Simulation summary

Within PBEsol+DMFT, NbTiSe (P4/nmm) is found to have an electronic specific heat coefficient of 4.860 mJ/(mol K²). BaFe3As3 (P21/m) was studied in r²SCAN, where its energy above the ground-state hull equals 44 meV per atom, its cohesive energy per atom equals 4.00 eV per atom, its DOS(EF) equals 0.25 per eV per atom, its unrenormalised electronic heat capacity coefficient equals 4.13 mJ/(mol K²) and its density ρ equals 6.03 g/cc. RhCrV2 (P4/mmm) was studied in r²SCAN, where its energy above the ground-state hull equals 72 meV per atom, its cohesive energy per atom equals 4.79 eV per atom, its DOS(EF) equals 0.80 per eV per atom, its unrenormalised electronic heat capacity coefficient equals 7.52 mJ/(mol K²) and its density ρ equals 7.91 g/cc. AlSc4Y7N12 (Pm) was studied in r²SCAN, harmonic, where its ratio of the frequencies just above and just below the lowest phonon gap in r2SCAN (1 for a gapless spectrum) equals 1, its zero-point energy (r2SCAN) equals 61.2 meV per atom and its r2SCAN phonon entropy Sph(298 K) equals 461 J/(mol K). Within r²SCAN, V4SrNa2O12 (P4/nbm) is found to have an entropy of lattice vibrations at 50 K of 32 J/(mol K), an entropy of lattice vibrations at 100 K of 116 J/(mol K), an entropy of lattice vibrations at 200 K of 279 J/(mol K), an entropy of lattice vibrations at 298 K of 408 J/(mol K), an entropy of lattice vibrations at 600 K of 684 J/(mol K) and an entropy of lattice vibrations at 1000 K of 912 J/(mol K). The (110) face of CoFeVTi (F-43m) (6.1 Å thin film) was studied in PBEsol+DMFT, where its electronic specific heat coefficient equals 17.064 mJ/(mol K²). WRuCoNi (Pmmm) (+1% biaxial strain in the (001) plane) was studied in PBEsol+DMFT, where its electronic specific heat coefficient equals 17.496 mJ/(mol K²). In4AgZr5 (P4/mmm) was studied in r²SCAN, where its energy above the ground-state hull equals 20 meV per atom, its cohesive energy per atom equals 4.44 eV per atom, its DOS(EF) equals 0.57 per eV per atom, its unrenormalised electronic heat capacity coefficient equals 13.4 mJ/(mol K²) and its density ρ equals 7.91 g/cc. TaFeNi2 (Amm2) was studied in PBEsol+DMFT, where its electronic specific heat coefficient equals 18.884 mJ/(mol K²). Sc2Rh4ZnGa (P4/mmm) was studied in r²SCAN, where its CV at 50 K equals 47.2 J/(mol K), its CV at 100 K equals 123.2 J/(mol K), its CV at 200 K equals 174.4 J/(mol K), its CV at 298 K equals 187.2 J/(mol K), its CV at 600 K equals 196.8 J/(mol K) and its CV at 1000 K equals 198.4 J/(mol K). Within r²SCAN, Nb2Y5O12 (C2/m) is found to have an entropy of lattice vibrations at 50 K of 19 J/(mol K), an entropy of lattice vibrations at 100 K of 84 J/(mol K), an entropy of lattice vibrations at 200 K of 238 J/(mol K), an entropy of lattice vibrations at 298 K of 372 J/(mol K), an entropy of lattice vibrations at 600 K of 663 J/(mol K) and an entropy of lattice vibrations at 1000 K of 895 J/(mol K). Within r²SCAN, FeHf2Sc (Cmcm) is found to have an energy above the ground-state hull of 111 meV per atom, a cohesive energy per atom of 5.34 eV per atom, a DOS(EF) of 0.95 per eV per atom, an unrenormalised electronic heat capacity coefficient of 8.92 mJ/(mol K²), a density ρ of 9.60 g/cc and a spin-orbit-corrected formation energy per atom of 0.005 eV per atom.